Simulation summary

| formula | symmetry | system | theory | result |
|---|---|---|---|---|
| Mg2ZnGa | Fm-3m | wavelength: 800, thickness: 10 | GGA-PBEsol | b* -10; chroma in the L*a*b* color space 14; solar absorptance of a flat surface 14 %; light transmittance τ_v of a layer of thickness 10 nm under daylight illumination 23 %; photon-energy span of the hyperbolic band 0.00 eV; difference in reflectivity between polarization directions at a wavelength of 800 nm 0 points |
| Li2Sb | P-62m, #189 | wavelength: 555, thickness: 10 | GGA-PBEsol | b* 7; chroma in the L*a*b* color space 8; solar absorptance of a flat surface 53 %; difference in reflectivity between polarization directions at a wavelength of 555 nm 35 points |
| Hf3Hg2B4 | P-3m1 | wavelength: 1064, thickness: 10 | r²SCAN | b* 4; chroma in the L*a*b* color space 4; solar absorptance of a flat surface 41 %; light transmittance τ_v of a layer of thickness 10 nm under daylight illumination 18 %; photon-energy span of the hyperbolic band 0.00 eV; difference in reflectivity between polarization directions at a wavelength of 1064 nm 16 points |
| Li19Nb3Ru2Te6 | P4mm | wavelength: 633, thickness: 10 | GGA-PBEsol | b* 5; chroma in the L*a*b* color space 6; solar absorptance of a flat surface 63 %; light transmittance τ_v of a layer of thickness 10 nm under daylight illumination 60 %; photon-energy span of the hyperbolic band 0.00 eV; difference in reflectivity between polarization directions at a wavelength of 633 nm 4 points |